DFT results

DFT (r2SCAN) run on YSc15Ge16O56 (space group #166) finished: total spin moment = 0.00 μB/formula unit
DFT (r2SCAN) run on K3Ca2Cl7 (space group #36) finished: net moment per formula unit = 0.00 μB
DFT (r2SCAN) run on Hf2P (space group #140) finished: total magnetic moment = 0.00 μB per formula unit
DFT (r2SCAN) run on Cs3FeO3 (space group #189) finished: net moment per formula unit = 0.00 μB